Simulation summary

With r²SCAN+rVV10, we obtain for trigonal BiInS2 (space group P3m1, No. 156) a unit cell volume of 117.5 Å³, a number of atoms in the cell of 4 and a volume per atom of 29.38 Å³.